compound & space group & system & functional & remark & result \\
\hline
AgMg3Rh & Cmcm & - & DFT (r2SCAN) & - & states at the Fermi level 0.37 per eV per atom \\
Ni2Ru4TiV & Cmmm & - & DFT (r2SCAN) & - & density 10.03 g/cm³; mean distance to the nearest neighbour 2.583 Å; mean distance from V to its 12 nearest neighbours 2.615 Å; mean distance from Ti to its 12 nearest neighbours 2.644 Å \\
Y3HfGa12 & P4/mmm & - & DFT (r2SCAN) & - & nearest neighbours (Ga–Ga) 2.88 Å; nearest neighbours (Hf–Ga) 2.88 Å; nearest neighbours (Y–Ga) 2.97 Å \\
cadmium(II) telluride & - & - & a fit to the RPA's screening (on r2SCAN's bands) & - & inverse range of the screening 1.14 Å⁻¹ \\
ordered ZnTe0.5Se0.5(010) & Cm & terminated by Zn2TeSe over Zn2TeSe, from the bulk band edges & r2SCAN+rVV10 & - & surface ionization energy 5.5 eV \\
Pt3RhSc3 & R-3 & - & DFT (r2SCAN) & - & interband ε2 (0.5 eV) 90; interband ε2 (0.75 eV) 61; interband ε2 (1 eV) 48; interband ε2 (1.25 eV) 33; interband ε2 (1.5 eV) 24; interband ε2 (2 eV) 16 \\
amorphous Al75La25 oxynitride with 11% N & - & - & DFT (r2SCAN) & a learned potential made the glass & static dielectric constant 13.018 \\
orthorhombic antimony(III) selenide & - & - & r2SCAN+rVV10 & - & vibrational free energy (50 K) 20 meV/atom; vibrational free energy (100 K) 13 meV/atom; vibrational free energy (200 K) -15 meV/atom; vibrational free energy (298 K) -54 meV/atom; vibrational free energy (600 K) -220 meV/atom; vibrational free energy (1000 K) -499 meV/atom \\
Ta6W3Mo & P21/m & - & DFT (r2SCAN) & - & formation energy -0.1 eV per atom \\
CrCu2Pd3 & Cmmm & - & DFT (r2SCAN) & - & states at the Fermi level 0.55 per eV per atom \\
Y5Rh6In & Immm & - & DFT (r2SCAN) & - & interband ε2 (0.5 eV) 88; interband ε2 (0.75 eV) 55; interband ε2 (1 eV) 36; interband ε2 (1.25 eV) 24; interband ε2 (1.5 eV) 17; interband ε2 (2 eV) 11 \\
Er2Ge2Mg & P4/mbm & - & DFT (r2SCAN) & - & field gradient Vzz (Mg) -0.35 ×10²¹ V/m²; field gradient's asymmetry (Mg) 0.00; quadrupole coupling size (Mg) 1.71 MHz; highest NQR line (Mg) 0.512 MHz; field gradient Vzz (Ge) 9.79 ×10²¹ V/m²; field gradient's asymmetry (Ge) 0.78 \\